I41/amd YSi2(103) on C2/c LaNbO4(010); r2SCAN+rVV10 with HSE06 band edges (remark: this method failed a lab check: a barrier's change between two metals on one substrate); n-type Schottky barrier: 0.77 eV; p-type Schottky barrier: 4.50 eV
Pm-3m HoTl(100) on Im-3 IrAs3(100); r2SCAN+rVV10 with HSE06 band edges (remark: this method failed a lab check: a barrier's change between two metals on one substrate; 4f levels left out); n-type Schottky barrier: 1.06 eV; p-type Schottky barrier: -0.34 eV
Sn(101) contact to GaTe monolayer; r2SCAN+rVV10 with HSE06 band edges (remark: this method failed a lab check: a barrier's change between two contacts, against spectra); n-type Schottky barrier: 0.602 eV; p-type Schottky barrier: 1.52 eV